With r2SCAN+rVV10 with HSE06 band edges, we obtain for a Sb self-interstitial (Sb_i) in ordered In0.5Al0.5Sb (I-42d) (remark: further charges may be stable) a ZPL energy for hole capture by the -1 charge state of 0.83 eV, a structural relaxation energy after a defect of charge -1 captures a hole of 0.12 eV, a mean phonon energy of the q → q + 1 hole-capture transition with q = -1 of 21 meV, a lower bound on the Huang–Rhys factor S for hole capture in charge state -1 of 5.9, a classical hole capture barrier (q = -1) of 0.99 eV and a luminescence band maximum for radiative capture of a hole by the defect with charge -1 of 0.70 eV.
Calculations on a Ca-on-Dy substitution (CaDy) in DyNa3Cl6 (P21/c) with r2SCAN+rVV10 with HSE06 band edges (remark: further charges may be stable) yield a zero-phonon line (ZPL) for electron capture at q = 0 of 4.88 eV, a dFC (electron capture, initial charge state 0) of 2.03 eV, an average phonon energy ⟨ħω⟩ for electron trapping at a defect of charge 0 of 27 meV, a lower-bound estimate of the Huang–Rhys parameter S for electron trapping in charge state 0 of 75.8, a configuration-coordinate crossing-point barrier for electron capture by the 0 charge state of 1.00 eV and a vertical emission energy for radiative electron capture by the 0 state of 2.85 eV.
With r2SCAN with HSE06 band edges, we obtain for K on Ba's site in BaHf2O5 (C2/m) (site 2a at 0 0 0) (remark: further charges may be stable) a zero-phonon line (ZPL) for electron capture at q = 0 of 4.10 eV, a dFC (electron capture, initial charge state 0) of 1.24 eV, an average phonon energy ⟨ħω⟩ for electron trapping at a defect of charge 0 of 48 meV, a lower-bound estimate of the Huang–Rhys parameter S for electron trapping in charge state 0 of 25.8, a configuration-coordinate crossing-point barrier for electron capture by the 0 charge state of 1.66 eV and a vertical emission energy for radiative electron capture by the 0 state of 2.87 eV.
With r2SCAN with HSE06 band edges, we obtain for Zn vacancy in Cs3ZnH5 (I4/mcm) (remark: further charges may be stable) a zero-phonon line (ZPL) for electron capture at q = +2 of 2.00 eV, a dFC (electron capture, initial charge state +2) of 0.93 eV, a vertical emission energy for radiative electron capture by the +2 state of 1.07 eV and a photoluminescence linewidth at room temperature for recombination of a conduction-band electron with the defect in charge state +2 of 0.58 eV.
Calculations on V on In's site in Ra2In2O5 (Ima2) (site 4b at 0.25 0.56 0.02) with r2SCAN with HSE06 band edges (remark: further charges may be stable) yield a ZPL energy for hole capture by the +1 charge state of 1.56 eV, a structural relaxation energy after a defect of charge +1 captures a hole of 0.88 eV, a mean phonon energy of the q → q + 1 hole-capture transition with q = +1 of 75 meV and a lower bound on the Huang–Rhys factor S for hole capture in charge state +1 of 11.7.
Calculations on C on O's site in delafossite YCuO2 (R-3m) with r2SCAN with HSE06 band edges yield a ZPL energy for hole capture by the -1 charge state of 2.19 eV, a structural relaxation energy after a defect of charge -1 captures a hole of 0.51 eV, a mean phonon energy of the q → q + 1 hole-capture transition with q = -1 of 50 meV, a lower bound on the Huang–Rhys factor S for hole capture in charge state -1 of 10.1, a classical hole capture barrier (q = -1) of 1.39 eV and a luminescence band maximum for radiative capture of a hole by the defect with charge -1 of 1.68 eV.
Calculations on a vacancy on the Se sublattice (VSe) in ordered MgSe0.75S0.25 (Pmn21) (site 2a at 0 0.16 0.62) with r2SCAN+rVV10 with HSE06 band edges (remark: further charges may be stable) yield a ZPL energy for hole capture by the 0 charge state of 2.13 eV and a mean phonon energy of the q → q + 1 hole-capture transition with q = 0 of 26 meV.
With r2SCAN+rVV10 with HSE06 band edges, we obtain for In on Sn's site in Zr3Sn2Se8 (C2/m) (remark: further charges may be stable) a zero-phonon line (ZPL) for electron capture at q = 0 of 0.50 eV, a dFC (electron capture, initial charge state 0) of 0.23 eV, an average phonon energy ⟨ħω⟩ for electron trapping at a defect of charge 0 of 18 meV, a lower-bound estimate of the Huang–Rhys parameter S for electron trapping in charge state 0 of 12.5, a configuration-coordinate crossing-point barrier for electron capture by the 0 charge state of 0.08 eV and a vertical emission energy for radiative electron capture by the 0 state of 0.28 eV.
Calculations on S vacancy in AgCuCdSiS4 (I-4) with r2SCAN with HSE06 band edges yield a zero-phonon line (ZPL) for electron capture at q = +2 of 1.38 eV, a dFC (electron capture, initial charge state +2) of 1.12 eV, an average phonon energy ⟨ħω⟩ for electron trapping at a defect of charge +2 of 19 meV, a lower-bound estimate of the Huang–Rhys parameter S for electron trapping in charge state +2 of 58.8 and a configuration-coordinate crossing-point barrier for electron capture by the +2 charge state of 0.02 eV.
Calculations on a Ni-on-Ti substitution (NiTi) in cubic strontium titanium trioxide (Pm-3m) with r2SCAN with HSE06 band edges (remark: further charges may be stable; The perfect crystal gains by a distortion that a defect or a carrier set off in another calculation, so it is probably unstable at 0 K, and these numbers are for the undistorted form) yield a zero-phonon line (ZPL) for electron capture at q = -1 of 1.85 eV, a dFC (electron capture, initial charge state -1) of 0.96 eV, an average phonon energy ⟨ħω⟩ for electron trapping at a defect of charge -1 of 86 meV, a lower-bound estimate of the Huang–Rhys parameter S for electron trapping in charge state -1 of 11.1, a configuration-coordinate crossing-point barrier for electron capture by the -1 charge state of 0.21 eV and a vertical emission energy for radiative electron capture by the -1 state of 0.89 eV.
Calculations on interstitial Ti in TiO2(B) (C2/m) with r2SCAN with HSE06 band edges (remark: further charges may be stable) yield a ZPL energy for hole capture by the +3 charge state of 2.93 eV, a structural relaxation energy after a defect of charge +3 captures a hole of 0.78 eV, a mean phonon energy of the q → q + 1 hole-capture transition with q = +3 of 72 meV, a lower bound on the Huang–Rhys factor S for hole capture in charge state +3 of 10.7, a classical hole capture barrier (q = +3) of 1.50 eV and a luminescence band maximum for radiative capture of a hole by the defect with charge +3 of 2.16 eV.
Calculations on a Cu-on-Zn substitution (CuZn) in ZnS (zinc monosulfide) (P3m1) (site 1b at 1/3 2/3 0.75) with r2SCAN with HSE06 band edges (remark: further charges may be stable) yield a zero-phonon line (ZPL) for electron capture at q = 0 of 2.19 eV, a dFC (electron capture, initial charge state 0) of 0.23 eV, an average phonon energy ⟨ħω⟩ for electron trapping at a defect of charge 0 of 34 meV, a lower-bound estimate of the Huang–Rhys parameter S for electron trapping in charge state 0 of 6.7, a configuration-coordinate crossing-point barrier for electron capture by the 0 charge state of 4.23 eV and a vertical emission energy for radiative electron capture by the 0 state of 1.96 eV.